Simulation summary

| compound | method | remark | result |
|---|---|---|---|
| amorphous Ni<sub>80</sub>Al<sub>14</sub>P<sub>6</sub> | r2SCAN | a learned potential made the glass; some cells are partly ordered | harmonic c<sub>V</sub> at 100 K 0.244 J/g·K; harmonic c<sub>V</sub> at 150 K 0.335 J/g·K; harmonic c<sub>V</sub> at 200 K 0.384 J/g·K; harmonic c<sub>V</sub> at 250 K 0.412 J/g·K; harmonic c<sub>V</sub> at 300 K 0.429 J/g·K; harmonic c<sub>V</sub> at 400 K 0.448 J/g·K |
| amorphous Al oxynitride with 43% N | r2SCAN+rVV10 | a learned potential made the glass | harmonic c<sub>V</sub> at 500 K 1.01 J/g·K; harmonic c<sub>V</sub> at 600 K 1.06 J/g·K |
| amorphous Ge<sub>20</sub>Sb<sub>38</sub>Te<sub>23</sub>Se<sub>19</sub> | r2SCAN+rVV10 | a learned potential made the glass | harmonic c<sub>V</sub> at 100 K 0.186 J/g·K; harmonic c<sub>V</sub> at 150 K 0.211 J/g·K; harmonic c<sub>V</sub> at 200 K 0.221 J/g·K; harmonic c<sub>V</sub> at 250 K 0.227 J/g·K; harmonic c<sub>V</sub> at 300 K 0.230 J/g·K; harmonic c<sub>V</sub> at 400 K 0.233 J/g·K |
| amorphous Ge<sub>33</sub>Te<sub>47</sub>Se<sub>20</sub> | r2SCAN+rVV10 | a learned potential made the glass | harmonic c<sub>V</sub> at 100 K 0.188 J/g·K; harmonic c<sub>V</sub> at 150 K 0.217 J/g·K; harmonic c<sub>V</sub> at 200 K 0.230 J/g·K; harmonic c<sub>V</sub> at 250 K 0.237 J/g·K; harmonic c<sub>V</sub> at 300 K 0.240 J/g·K; harmonic c<sub>V</sub> at 400 K 0.245 J/g·K |
| amorphous Si<sub>95</sub>H<sub>5</sub> (at.%, ρ = 2.312 g/cm³) | r2SCAN+rVV10 | a learned potential made the glass | harmonic c<sub>V</sub> at 100 K 0.299 J/g·K; harmonic c<sub>V</sub> at 150 K 0.465 J/g·K; harmonic c<sub>V</sub> at 200 K 0.589 J/g·K; harmonic c<sub>V</sub> at 250 K 0.676 J/g·K; harmonic c<sub>V</sub> at 300 K 0.735 J/g·K; harmonic c<sub>V</sub> at 400 K 0.806 J/g·K |
| amorphous Hf52Al35Ti13 oxide | r2SCAN+rVV10 | a learned potential made the glass | harmonic c<sub>V</sub> at 100 K 0.135 J/g·K; harmonic c<sub>V</sub> at 150 K 0.212 J/g·K; harmonic c<sub>V</sub> at 200 K 0.277 J/g·K; harmonic c<sub>V</sub> at 250 K 0.327 J/g·K; harmonic c<sub>V</sub> at 300 K 0.366 J/g·K; harmonic c<sub>V</sub> at 400 K 0.416 J/g·K |
| amorphous Ga27Ge5Te47Se21 | r2SCAN+rVV10 | a learned potential made the glass | harmonic c<sub>V</sub> at 100 K 0.188 J/g·K; harmonic c<sub>V</sub> at 150 K 0.218 J/g·K; harmonic c<sub>V</sub> at 200 K 0.231 J/g·K; harmonic c<sub>V</sub> at 250 K 0.238 J/g·K; harmonic c<sub>V</sub> at 300 K 0.242 J/g·K; harmonic c<sub>V</sub> at 400 K 0.246 J/g·K |
| amorphous Si<sub>58</sub>N<sub>30</sub>H<sub>12</sub> (at.%, ρ = 2.165 g/cm³) | r2SCAN+rVV10 | a learned potential made the glass | harmonic c<sub>V</sub> at 500 K 0.972 J/g·K; harmonic c<sub>V</sub> at 600 K 1.03 J/g·K |